First-principles data

HfAg3 (space group P4/nmm) / r²SCAN / conventional cell volume: 148.6 Å³ / number of formula units Z: 2
ordered Mg0.25Hg0.75Se0.5Te0.5 (space group Cmmm) / MACE-MPA-0 (machine-learned potential) / cell volume (16 atoms): 432.1 Å³
Pt2FeTi (space group I4/mmm) / WC / volume of the unit cell: 113.2 Å³ / number of formula units Z: 2 / volume per atom: 14.15 Å³
Sb2GaAs3 (space group I-4m2) / MACE-MPA-0 (machine-learned potential) / unit-cell volume (12 atoms): 364.6 Å³ / volume per atom: 30.39 Å³
Fe13Re3 (space group Amm2) / r²SCAN / volume of the unit cell (Z = 2): 391.0 Å³ / volume per atom: 12.22 Å³
Mo2CP (space group P6_3/mmc) / r²SCAN / conventional cell volume: 101.5 Å³ / number of atoms in the cell: 8
W2Nb2O11 (space group R-3m) / r2SCAN+D3(BJ) / cell volume V (hexagonal axes, Z = 3): 695.5 Å³
Rh2Nb2B3 (space group Pc) / r²SCAN / cell volume (56 atoms): 635.6 Å³
AlRbCl6 (space group P1) / r²SCAN / cell volume V: 268.0 Å³ / number of atoms in the cell: 8
silica (space group C222_1) / MACE-MPA-0 (machine-learned potential) / cell volume V (24 atoms): 379.3 Å³ / volume per atom: 15.80 Å³
SrSmNiO4 (space group I4mm) / GGA-PBE / volume of the conventional unit cell (Z = 2): 176.8 Å³ / volume per atom: 12.63 Å³
HfPt2S2Se4 (space group C2/m) / r2SCAN+D3(BJ) / unit-cell volume: 395.8 Å³ / number of formula units Z: 2
rock-salt LaSb (space group Fm-3m) / GGA-PBEsol / unit cell volume: 268.6 Å³ / number of formula units Z: 4
NbSiB (space group Cmcm) / r2SCAN+rVV10 / volume of the conventional unit cell: 148.7 Å³ / number of atoms in the cell: 12
PdCa6O8 (space group Fm-3m) / r²SCAN / unit cell volume: 840.0 Å³ / number of atoms in the cell: 60 / volume per atom: 14.00 Å³
ordered In0.5Ga0.5P0.75As0.25 (space group Cm) / MACE-MPA-0+D3(BJ) (machine-learned potential) / unit cell volume (16 atoms): 378.8 Å³